crystal  symmetry  method  maximum thickness-shear electromechanical coupling coefficient k² [%]  maximum e_31,f [C m⁻²]  maximum harvesting FOM (e_31,f)²/(ε_0ε_r) [GPa]
Cu6TaVSe8  P-4m2, no. 115  DFT (r2SCAN)  1.1  0.15  0.33